Q: What does r²SCAN give for hexagonal Pd2Ge (P-62m) (+2% biaxial strain in the (0001) plane)?
A: The (0001) out-of-plane strain is -3.462 %.

Task: estimate the r²SCAN result for BaIrGeO6 (P312) (-1% biaxial strain in the (0001) plane).
Answer: (0001) out-of-plane strain 0.964 %

Q: What does r²SCAN give for N3Zr4 (R3m, #160) (-1.6% equibiaxial strain in (0001))?
A: The (0001) out-of-plane strain is 0.987 %.

Q: What does r²SCAN give for wurtzite AlP (P63mc) (-0.8% biaxial strain in the (0001) plane)?
A: The (0001) out-of-plane strain is 0.379 %.

Q: What does r²SCAN give for BaLaP2Pd2 (P-3m1, #164) (-2.4% equibiaxial strain in (0001))?
A: The (0001) out-of-plane strain is 1.753 %.

Task: estimate the r²SCAN result for KAgCl3 (R-3c) (+0.8% biaxial strain in the (0001) plane).
Answer: (0001) out-of-plane strain -0.987 %

Q: What does r²SCAN give for Au2Pb3 (P63/mmc) (-0.5% biaxial strain in the (0001) plane)?
A: The (0001) out-of-plane strain is 0.781 %.

Q: What does GGA-PBEsol give for AsS3Tl3 (R3m, #160) (+1.6% equibiaxial strain in (0001))?
A: The (0001) out-of-plane strain is -1.816 %.